DFT results

compound	symmetry	functional	result
orthorhombic NiRuPt₁₄	Amm2	DFT (r2SCAN)	states at the Fermi level per eV per atom of its element (Ni 3d) 0.77; states at the Fermi level per eV per atom of its element (Ru 4d) 1.23; states at the Fermi level per eV per atom of its element (Pt 5d) 1.30
Ta2Mn4Al3C3	C2/c	DFT (r2SCAN)	states at the Fermi level per eV per atom of its element (Ta 5d) 0.50; states at the Fermi level per eV per atom of its element (Mn 3d) 0.70; states at the Fermi level per eV per atom of its element (Al 3p) 0.11; states at the Fermi level per eV per atom of its element (C 2p) 0.10
orthorhombic Fe₅Ni₆Zn	Immm	DFT (r2SCAN)	states at the Fermi level per eV per atom of its element (Fe 3d) 0.65; states at the Fermi level per eV per atom of its element (Ni 3d) 0.38; states at the Fermi level per eV per atom of its element (Zn 3d) 0.019
rhombohedral La₂IrAu	R3̄m	DFT (r2SCAN)	states at the Fermi level per eV per atom of its element (La 5d) 0.45; states at the Fermi level per eV per atom of its element (La 4f) 0.051; states at the Fermi level per eV per atom of its element (Ir 5d) 0.078; states at the Fermi level per eV per atom of its element (Au 5d) 0.025
LaBi2Sb	P4/mmm	r2SCAN+rVV10	states at the Fermi level per eV per atom of its element (La 5d) 0.44; states at the Fermi level per eV per atom of its element (La 4f) 0.17; states at the Fermi level per eV per atom of its element (Bi 6s) 0.040; states at the Fermi level per eV per atom of its element (Bi 6p) 0.51; states at the Fermi level per eV per atom of its element (Sb 5s) 0.033; states at the Fermi level per eV per atom of its element (Sb 5p) 0.51
cubic Y₃Fe₄Si₄	I4̄3m	DFT (r2SCAN)	states at the Fermi level per eV per atom of its element (Y 4d) 0.42; states at the Fermi level per eV per atom of its element (Fe 3d) 1.22; states at the Fermi level per eV per atom of its element (Si 3p) 0.21
hexagonal TbRhSn	P6̄2m	DFT (r2SCAN)	states at the Fermi level per eV per atom of its element (Tb 5d) 0.66; states at the Fermi level per eV per atom of its element (Rh 4d) 0.54; states at the Fermi level per eV per atom of its element (Sn 5s) 0.016; states at the Fermi level per eV per atom of its element (Sn 5p) 0.66
tetragonal CaYPd₅As₂	P4/mmm	DFT (r2SCAN)	states at the Fermi level per eV per atom of its element (Ca 3d) 0.090; states at the Fermi level per eV per atom of its element (Y 4d) 0.29; states at the Fermi level per eV per atom of its element (Pd 4d) 0.15; states at the Fermi level per eV per atom of its element (As 4s) 0.026; states at the Fermi level per eV per atom of its element (As 4p) 0.20
tetragonal FePd₆Te	P4/mmm	DFT (r2SCAN)	states at the Fermi level per eV per atom of its element (Fe 3d) 0.87; states at the Fermi level per eV per atom of its element (Pd 4d) 0.71; states at the Fermi level per eV per atom of its element (Te 5s) 0.032; states at the Fermi level per eV per atom of its element (Te 5p) 0.96
tetragonal SrMnRuAs₂	I4̄m2	DFT (r2SCAN)	states at the Fermi level per eV per atom of its element (Sr 4d) 0.27; states at the Fermi level per eV per atom of its element (Mn 3d) 0.37; states at the Fermi level per eV per atom of its element (Ru 4d) 0.83; states at the Fermi level per eV per atom of its element (As 4s) 0.026; states at the Fermi level per eV per atom of its element (As 4p) 0.28
Sr4GaBi	C2/c	DFT (r2SCAN)	states at the Fermi level per eV per atom of its element (Sr 4d) 0.17; states at the Fermi level per eV per atom of its element (Ga 4s) 0.024; states at the Fermi level per eV per atom of its element (Ga 4p) 0.30; states at the Fermi level per eV per atom of its element (Bi 6s) 0.012; states at the Fermi level per eV per atom of its element (Bi 6p) 0.046
Ba12Pt5Au	C2/m	r2SCAN+rVV10	states at the Fermi level per eV per atom of its element (Ba 5d) 0.53; states at the Fermi level per eV per atom of its element (Pt 5d) 0.037; states at the Fermi level per eV per atom of its element (Au 5d) 0.013
tetragonal SrBi₂Cu₂O₄Te₂	I4/mmm	r2SCAN+rVV10	states at the Fermi level per eV per atom of its element (Sr 4d) 0.039; states at the Fermi level per eV per atom of its element (Bi 6s) 0.062; states at the Fermi level per eV per atom of its element (Bi 6p) 0.031; states at the Fermi level per eV per atom of its element (Cu 3d) 0.23; states at the Fermi level per eV per atom of its element (O 2p) 0.42; states at the Fermi level per eV per atom of its element (Te 5s) 0.006
rhombohedral NiGaS₂	R3m	DFT (r2SCAN)	states at the Fermi level per eV per atom of its element (Ni 3d) 1.05; states at the Fermi level per eV per atom of its element (Ga 4s) 0.020; states at the Fermi level per eV per atom of its element (Ga 4p) 0.033; states at the Fermi level per eV per atom of its element (S 3p) 0.21
hexagonal SmMgPt	P6̄2m	DFT (r2SCAN)	states at the Fermi level per eV per atom of its element (Sm 5d) 1.33; states at the Fermi level per eV per atom of its element (Pt 5d) 0.19
Ni5Rh4Ir	C2/m	DFT (r2SCAN)	states at the Fermi level per eV per atom of its element (Ni 3d) 0.94; states at the Fermi level per eV per atom of its element (Rh 4d) 1.01; states at the Fermi level per eV per atom of its element (Ir 5d) 1.02
monoclinic Ca₂Rh₂Zn	C2/c	DFT (r2SCAN)	states at the Fermi level per eV per atom of its element (Ca 3d) 0.23; states at the Fermi level per eV per atom of its element (Rh 4d) 0.62; states at the Fermi level per eV per atom of its element (Zn 3d) 0.015
orthorhombic Y₄RhSn₈	Pmm2	DFT (r2SCAN)	states at the Fermi level per eV per atom of its element (Y 4d) 0.53; states at the Fermi level per eV per atom of its element (Rh 4d) 0.52; states at the Fermi level per eV per atom of its element (Sn 5s) 0.040; states at the Fermi level per eV per atom of its element (Sn 5p) 0.30
tetragonal Sc₂Ga₂Al	P4/mbm	DFT (r2SCAN)	states at the Fermi level per eV per atom of its element (Sc 3d) 0.81; states at the Fermi level per eV per atom of its element (Ga 4s) 0.032; states at the Fermi level per eV per atom of its element (Ga 4p) 0.32; states at the Fermi level per eV per atom of its element (Al 3p) 0.18
cubic TiCuZn₂	F4̄3m	DFT (r2SCAN)	states at the Fermi level per eV per atom of its element (Ti 3d) 1.23; states at the Fermi level per eV per atom of its element (Cu 3d) 0.12; states at the Fermi level per eV per atom of its element (Zn 3d) 0.012
monoclinic Sr₃Au₄In₇	C2/m	DFT (r2SCAN)	states at the Fermi level per eV per atom of its element (Sr 4d) 0.48; states at the Fermi level per eV per atom of its element (Au 5d) 0.073; states at the Fermi level per eV per atom of its element (In 5s) 0.068; states at the Fermi level per eV per atom of its element (In 5p) 0.42
orthorhombic HfZrAuZn	Amm2	DFT (r2SCAN)	states at the Fermi level per eV per atom of its element (Hf 5d) 1.27; states at the Fermi level per eV per atom of its element (Zr 4d) 1.25; states at the Fermi level per eV per atom of its element (Au 5d) 0.14; states at the Fermi level per eV per atom of its element (Zn 3d) 0.023
monoclinic Ba₂AsSe₄	P2₁/m	r2SCAN+rVV10	states at the Fermi level per eV per atom of its element (Ba 5d) 0.079; states at the Fermi level per eV per atom of its element (As 4s) 0.32; states at the Fermi level per eV per atom of its element (As 4p) 0.18; states at the Fermi level per eV per atom of its element (Se 4p) 0.43
WFeAl	I4mm	DFT (r2SCAN)	states at the Fermi level per eV per atom of its element (W 5d) 0.59; states at the Fermi level per eV per atom of its element (Fe 3d) 0.48; states at the Fermi level per eV per atom of its element (Al 3p) 0.10
Sc6GeS4	Cmcm	DFT (r2SCAN)	states at the Fermi level per eV per atom of its element (Sc 3d) 0.76; states at the Fermi level per eV per atom of its element (Ge 4s) 0.009; states at the Fermi level per eV per atom of its element (Ge 4p) 0.097; states at the Fermi level per eV per atom of its element (S 3p) 0.044
tetragonal LaCrMnC₂	I4̄m2	DFT (r2SCAN)	states at the Fermi level per eV per atom of its element (La 5d) 0.23; states at the Fermi level per eV per atom of its element (La 4f) 0.055; states at the Fermi level per eV per atom of its element (Cr 3d) 0.63; states at the Fermi level per eV per atom of its element (Mn 3d) 0.61; states at the Fermi level per eV per atom of its element (C 2p) 0.11
tetragonal SrRhZn₃	P4/nmm	DFT (r2SCAN)	states at the Fermi level per eV per atom of its element (Sr 4d) 0.56; states at the Fermi level per eV per atom of its element (Rh 4d) 0.28; states at the Fermi level per eV per atom of its element (Zn 3d) 0.007
orthorhombic Co₅RhGa₆	Cmmm	DFT (r2SCAN)	states at the Fermi level per eV per atom of its element (Co 3d) 0.42; states at the Fermi level per eV per atom of its element (Rh 4d) 0.25; states at the Fermi level per eV per atom of its element (Ga 4s) 0.012; states at the Fermi level per eV per atom of its element (Ga 4p) 0.12
Sc6Ni2Sb	Immm	DFT (r2SCAN)	states at the Fermi level per eV per atom of its element (Sc 3d) 0.80; states at the Fermi level per eV per atom of its element (Ni 3d) 0.32; states at the Fermi level per eV per atom of its element (Sb 5s) 0.022; states at the Fermi level per eV per atom of its element (Sb 5p) 0.16
orthorhombic WRuIr₂	Ama2	DFT (r2SCAN)	states at the Fermi level per eV per atom of its element (W 5d) 0.24; states at the Fermi level per eV per atom of its element (Ru 4d) 0.45; states at the Fermi level per eV per atom of its element (Ir 5d) 0.36
tetragonal TlOsO₄	I4₁/a	DFT (r2SCAN)	states at the Fermi level per eV per atom of its element (Tl 6s) 0.007; states at the Fermi level per eV per atom of its element (Tl 6p) 0.023; states at the Fermi level per eV per atom of its element (Os 5d) 0.18; states at the Fermi level per eV per atom of its element (O 2p) 0.055
orthorhombic Y₄Au₃Zn	Pmm2	DFT (r2SCAN)	states at the Fermi level per eV per atom of its element (Y 4d) 1.11; states at the Fermi level per eV per atom of its element (Au 5d) 0.049; states at the Fermi level per eV per atom of its element (Zn 3d) 0.011